Computed values

AcMo3(BO3)4 (space group R32) | r2SCAN+U | magnetic moment 0.00 μB/formula unit
CaGe (space group Cmcm) | revTPSS | magnetic moment 0.00 μB/formula unit
Sm2Pt2In (space group P4/mbm) | DFT (PBE) (remark: 4f moments left out) | magnetic moment 0.00 μB/formula unit
Ca20PbHgSn6As6Se18 (space group P31m) | r2SCAN+rVV10 | magnetic moment 0.00 μB/formula unit
cubic antiperovskite Sr3PbN | r2SCAN meta-GGA | magnetic moment 0.46 μB/formula unit
Na2Zn3ScF12 (space group R-3m) | r2SCAN meta-GGA | magnetic moment 0.62 μB/formula unit
Sc2RhIr (space group Fm-3m) | r2SCAN meta-GGA | magnetic moment 0.00 μB/formula unit
Tl2CuICl3 (space group Immm) | r2SCAN+rVV10 | magnetic moment 0.00 μB/formula unit
Cd2P2Se6 (cadmium phosphorus triselenide) (space group R-3) | r2SCAN+rVV10 | magnetic moment 0.00 μB/formula unit
Sr3Au2Zn3 (space group Cmcm) | r2SCAN meta-GGA | magnetic moment 0.00 μB/formula unit
chalcopyrite CdSnSb2 | r2SCAN+rVV10 | magnetic moment 0.00 μB/formula unit
FeCoB2 (space group Pmc2_1) | DFT (PBEsol) (remark: other calculations of this phase find no net moment) | magnetic moment 1.10 μB/formula unit
La2CuPdO6 (space group P2_1/c) | r2SCAN+U | magnetic moment 0.00 μB/formula unit
Rb2AgNiF6 (space group Fm-3m) | LAK | magnetic moment 1.0 μB/formula unit
K2MnF5 (potassium pentafluoromanganate(III)) (space group C2/m) | r2SCAN+U | magnetic moment 0.00 μB/formula unit
Nd2HgSiO6 (space group P4/mmm) | DFT (PBEsol) (remark: another spin order may be lower) | magnetic moment 6.76 μB/formula unit
ScFeSi (space group Pnma) | r2SCAN+rVV10 | magnetic moment 0.00 μB/formula unit
Li2Ta2TeSe3 (space group P3m1) | r2SCAN meta-GGA | magnetic moment 0.00 μB/formula unit
VOTe (space group Cmmm) | DFT (PBEsol) (remark: another spin order may be lower) | magnetic moment 1.39 μB/formula unit
GaTeI (space group Pmn2_1) | HSE06+D3 | magnetic moment 0.00 μB/formula unit
MnFeSe2 (space group P-4m2) | r2SCAN+rVV10 | magnetic moment 0.00 μB/formula unit
SrAl2Se4 (space group I-4) | r2SCAN+rVV10 | magnetic moment 0.00 μB/formula unit
LaCuMgS3 (space group Cmcm) | r2SCAN+rVV10 | magnetic moment 0.00 μB/formula unit
SrCaAu2Si2 (space group P-6m2) | r2SCAN meta-GGA | magnetic moment 0.00 μB/formula unit